* monoclinic K1 Np1 Pd1 Te3 in #11: r²SCAN+rVV10 minimum palladium–tellurium bond distance d_min 2.65 Å, minimum neptunium–tellurium bond distance d_min 3.05 Å, minimum potassium–tellurium bond distance d_min 3.50 Å
* GeVI4 in C2/m: r²SCAN+U+rVV10 minimum vanadium–iodine bond distance d_min 2.88 Å, minimum germanium–iodine bond distance d_min 2.98 Å
* monoclinic Ba3 N2 Sn2 in #11: r²SCAN+rVV10 minimum tin–nitrogen bond distance d_min 2.10 Å, minimum barium–nitrogen bond distance d_min 2.62 Å, shortest Sn–Sn bond length 2.76 Å
* Ta3MnB7 in Cmcm: r²SCAN shortest B–B bond length 1.70 Å, minimum manganese–boron bond distance d_min 2.15 Å, minimum tantalum–boron bond distance d_min 2.37 Å
* monoclinic Be1 Cs1 I4 Li1 in #11: r²SCAN+rVV10 minimum beryllium–iodine bond distance d_min 2.39 Å, minimum lithium–iodine bond distance d_min 2.71 Å, minimum cesium–iodine bond distance d_min 3.77 Å
* Fe4CoIrSi2 in P-4m2: r²SCAN minimum iron–cobalt bond distance d_min 2.41 Å, shortest Fe–Fe bond length 2.41 Å, minimum iron–silicon bond distance d_min 2.43 Å, minimum iridium–silicon bond distance d_min 2.49 Å
* triclinic C₁₆H₂₄Mn₃N₂₂O₁₀ in #2: r²SCAN+rVV10 minimum oxygen–hydrogen bond distance d_min 0.97 Å, minimum carbon–hydrogen bond distance d_min 1.08 Å, shortest N–N bond length 1.15 Å, minimum carbon–oxygen bond distance d_min 1.25 Å, minimum carbon–nitrogen bond distance d_min 1.34 Å, shortest C–C bond length 1.38 Å
* monoclinic Bi1 In3 Se6 in #11: r²SCAN+rVV10 minimum indium–selenium bond distance d_min 2.63 Å, minimum bismuth–selenium bond distance d_min 2.75 Å
* rhombohedral F6 Mo1 V1 in #148: r²SCAN+U minimum vanadium–fluorine bond distance d_min 1.94 Å, minimum molybdenum–fluorine bond distance d_min 2.06 Å
* cubic Ni1 Pt1 Zn1 Zr1 in #216: r²SCAN minimum nickel–zinc bond distance d_min 2.71 Å, minimum zirconium–nickel bond distance d_min 2.71 Å, minimum zirconium–platinum bond distance d_min 2.71 Å
* monoclinic O20 Sn1 Ti9 in #12: r²SCAN minimum titanium–oxygen bond distance d_min 1.89 Å, minimum tin–oxygen bond distance d_min 2.04 Å
* triclinic Cm₄Se₇S in #1: r²SCAN shortest Se–Se bond length 2.49 Å, Cm–S nearest-neighbor distance 2.88 Å, Cm–Se nearest-neighbor distance 2.94 Å
* rhombohedral Ce1 O12 Rb2 W3 in #166: r²SCAN minimum tungsten–oxygen bond distance d_min 1.88 Å, minimum cerium–oxygen bond distance d_min 2.24 Å, minimum rubidium–oxygen bond distance d_min 3.12 Å
* monoclinic C₁₅H₁₂BrClN₂O₃ in #9: r²SCAN+rVV10 minimum carbon–chlorine bond distance d_min 1.74 Å, minimum carbon–bromine bond distance d_min 1.89 Å
* monoclinic O3 Sb1 Sc1 in #15: r²SCAN minimum antimony–oxygen bond distance d_min 2.00 Å, minimum scandium–oxygen bond distance d_min 2.07 Å
* orthorhombic Be2 Co1 in #63: r²SCAN shortest Be–Be bond length 2.19 Å, minimum cobalt–beryllium bond distance d_min 2.20 Å
* monoclinic Be2 Cs2 K4 O5 in #12: r²SCAN minimum beryllium–oxygen bond distance d_min 1.57 Å, minimum potassium–oxygen bond distance d_min 2.60 Å, minimum cesium–oxygen bond distance d_min 2.98 Å
* tetragonal Ca1 In2 Ni4 in #140: r²SCAN shortest Ni–Ni bond length 2.45 Å, minimum nickel–indium bond distance d_min 2.55 Å, minimum calcium–nickel bond distance d_min 3.04 Å
* monoclinic Cl6 Na1 Os1 Rb1 in #5: r²SCAN+rVV10 minimum osmium–chlorine bond distance d_min 2.33 Å, minimum sodium–chlorine bond distance d_min 2.73 Å, minimum rubidium–chlorine bond distance d_min 3.21 Å
* AgGa3Al12 in P4/mmm: r²SCAN shortest Al–Al bond length 2.75 Å, shortest Ga–Ga bond length 2.75 Å, minimum silver–gallium bond distance d_min 2.77 Å
* CaLa2GaO in P4/mmm: r²SCAN minimum calcium–oxygen bond distance d_min 2.38 Å, minimum lanthanum–oxygen bond distance d_min 2.52 Å, minimum lanthanum–gallium bond distance d_min 3.46 Å
* 6H-RbMgCl3 in P63/mmc: r²SCAN+rVV10 minimum magnesium–chlorine bond distance d_min 2.46 Å, minimum rubidium–chlorine bond distance d_min 3.52 Å
* trigonal Ag1 Mn1 O6 Te1 in #163: r²SCAN minimum manganese–oxygen bond distance d_min 1.89 Å, minimum tellurium–oxygen bond distance d_min 1.93 Å, minimum silver–oxygen bond distance d_min 2.30 Å
* tetragonal Nb5 P4 in #87: r²SCAN minimum niobium–phosphorus bond distance d_min 2.55 Å
* tetragonal Cr1 F4 Pb1 in #140: r²SCAN+U minimum chromium–fluorine bond distance d_min 1.97 Å, minimum lead–fluorine bond distance d_min 2.54 Å
* Co7Ru in Fm-3m: r²SCAN shortest Co–Co bond length 2.53 Å, minimum cobalt–ruthenium bond distance d_min 2.53 Å
* tetragonal Ba1 Ir2 N2 Yb1 in #115: r²SCAN minimum iridium–nitrogen bond distance d_min 1.88 Å, minimum ytterbium–nitrogen bond distance d_min 2.48 Å, minimum barium–nitrogen bond distance d_min 2.94 Å
* cubic Au3 Ge1 Na1 in #205: r²SCAN minimum gold–germanium bond distance d_min 2.52 Å, minimum sodium–gold bond distance d_min 3.08 Å
* HfZnAl in Imma: r²SCAN shortest Zn–Zn bond length 2.58 Å, minimum zinc–aluminum bond distance d_min 2.60 Å, minimum hafnium–aluminum bond distance d_min 3.03 Å
* monoclinic Br8 Pb1 Sn2 Sr1 in #10: r²SCAN+rVV10 minimum tin–bromine bond distance d_min 2.96 Å, minimum lead–bromine bond distance d_min 3.01 Å, minimum strontium–bromine bond distance d_min 3.03 Å
* trigonal Au2 Ga1 Se4 Ta2 in #156: r²SCAN+rVV10 minimum gold–gallium bond distance d_min 2.58 Å, minimum tantalum–selenium bond distance d_min 2.58 Å
* triclinic C₄H₂₂Cl₃NdO₁₀ in #2: r²SCAN+rVV10 minimum hydrogen–oxygen bond distance d_min 0.97 Å, minimum hydrogen–carbon bond distance d_min 1.09 Å, minimum hydrogen–chlorine bond distance d_min 2.02 Å, minimum neodymium–oxygen bond distance d_min 2.43 Å